crystal, space group, theory, magnetic moment [μB/atom]
Li3MnO2F2, Cmmm, r2SCAN+U, 0.00